DFT results

Task: estimate the r²SCAN result for Zr₄C₂PSe (space group P6̄m2) (lattice fixed to that of Ti₄C₂PSe).
Answer: c33 618.3 GPa, c44 289.2 GPa, isotropic Poisson ratio (VRH) 0.295, longitudinal sound velocity v_l (polycrystalline) 8.855 km/s, S-wave velocity of the polycrystalline material 4.772 km/s and Debye temperature Θ_D from the average sound velocity 674.6 K

Task: estimate the r2SCAN+rVV10 result for LuBr₂Cl (space group C2).
Answer: formation energy relative to the convex hull 2 meV/atom, atomisation energy per atom 4.46 eV atom⁻¹ and ρ_calc 4.90 g/cm³